1. NaGeP (space group P63mc, no. 186): AM05 cell volume V 129.4 Å³, number of atoms in the cell 6
2. orthorhombic zinc tin nitride (space group Pna21, no. 33): rev-vdW-DF2 cell volume V 219.4 Å³, number of atoms in the cell 16
3. Sm2Rh4InPb (space group P4/mmm, no. 123): GGA-PBE cell volume V 155.2 Å³, number of atoms in the cell 8
4. Ba2TmMoO6 (space group I4/mmm, no. 139): r2SCAN+U cell volume V 291.4 Å³, number of formula units Z 2, volume per atom 14.57 Å³
5. Ba3As2O8 (space group R-3m, no. 166): MACE-MPA-0 (machine-learned potential) cell volume V (hexagonal axes) 637.6 Å³, number of formula units Z 3
6. Pt3Au2 (space group P-3m1): HSE cell volume V 80.28 Å³, number of atoms in the cell 5
7. LiAg2CuCl6 (space group P1, no. 1): r2SCAN+U cell volume V 219.1 Å³, number of atoms in the cell 10, volume per atom 21.91 Å³
8. Ir5RhCo8 (space group C2, no. 5): r²SCAN (remark: doubtful) cell volume V 349.3 Å³, number of formula units Z 2
9. Cs4K2Rb2Se3S (space group Fmm2): HSE cell volume V 2154 Å³, number of formula units Z 4, volume per atom 44.87 Å³
10. ZrSi (zirconium monosilicide) (space group Cmmm, no. 65): GGA-PBE cell volume V (Z = 2) 73.52 Å³
11. 211 MAX phase Nb2AlC: PET-OMat-S (machine-learned potential) cell volume V 118.5 Å³, number of atoms in the cell 8, volume per atom 14.82 Å³
12. WC-type niobium nitride: GGA-PBE cell volume V (Z = 1) 21.73 Å³